## amorphous Ge23Te66Se11
r2SCAN+rVV10 results
remark: a learned potential made the glass
mass density: 5.26 g/cm3

## Zr35Ti36MnAl36 [R-3m]
r2SCAN results
cell volume per atom: 18 A^3/atom

## Pd2La2SiAs [P-6m2, no. 187]
vdW-DF-cx results
calculated bandgap energy: 0.0 eV

## Ga4Mg4Sr3 [Immm, no. 71]
r2SCAN results
mean Bader basin volume V_Bader of Sr: 21.7 Å^3
mean Bader basin volume V_Bader of Mg: 11.8 Å^3
mean Bader basin volume V_Bader of Ga: 44.9 Å^3

## C28H36S2 [P-1, no. 2]
HSE06 results
calculated bandgap energy: 3.5 eV

## ZrRb2Cl2Br4 [C2/m, no. 12], +2% uniaxial strain along [010], other dimensions held
DD-RSH-CAM results
calculated bandgap energy: 5.8 eV

## Ca5SrO6 [C2/m, no. 12]
r2SCAN results
second-order elastic constant C46: 3.3 GPa

## Ni2PtCo3 [P2/m, no. 10]
LDA (VWN) results
calculated bandgap energy: 0.0 eV